PET-OMat-S (machine-learned potential) run on Nb₂MoSi₆ (Immm) finished: volume of the conventional unit cell = 259.7 Å³, number of formula units Z = 2, volume per atom = 14.43 Å³
vdW-DF-cx run on Janus PtSSe (P3m1) finished: volume of the conventional unit cell = 57.69 Å³, number of atoms in the cell = 3